Formula  Symmetry  Method  Result
SnScSr2O6  Fm-3m  r2SCAN meta-GGA  Curie temperature TC 130 K; mean-field ordering temperature 183 K; TCW 183 K; width of the magnon spectrum 848 meV
Na3Bi2CrSe6  C2/m  r²SCAN+rVV10  Curie temperature TC 6.8 K; mean-field ordering temperature 9.5 K; TCW 9.5 K; width of the magnon spectrum 2.9 meV; magnon stiffness 11 meV Å²; exchange stiffness constant Aex 0.05 pJ/m